DFT (r2SCAN) run on rhombohedral manganese(II) carbodiimide (MnCN2) in R-3m, rhombohedral finished: vibrational entropy (50 K) = 3.6 J/(mol K), vibrational entropy (100 K) = 16.4 J/(mol K), vibrational entropy (200 K) = 46.8 J/(mol K), vibrational entropy (298 K) = 72.0 J/(mol K), vibrational entropy (600 K) = 125.6 J/(mol K), vibrational entropy (1000 K) = 170.4 J/(mol K)
DFT (r2SCAN) run on orthorhombic ordered W0.25Mo0.75 in Immm, orthorhombic finished: energy above hull = 2 meV/atom, cohesive energy = 6.22 eV/atom, states at Fermi level = 0.50 per eV per atom, unenhanced Sommerfeld coefficient = 1.17 mJ/(mol K²), density = 12.46 g/cm³, formation energy with spin-orbit coupling = 0.004 eV/atom